DFT results

Ag2MnTi2S6 (P-31m); r2SCAN meta-GGA; energy above the convex hull: 30 meV per atom; cohesive energy of the solid: 4.30 eV per atom; ρ_calc: 4.41 g/cm³
MoNi7 (P-6m2), (0001) biaxial strain, ε = -1%; r2SCAN meta-GGA; average DOS within approximately ±0.2 eV of the Fermi level: 1.086 states/eV per atom; strain energy: 3.281 meV per atom; average in-plane stress (σxx + σyy)/2 (tensile > 0): -4.833 GPa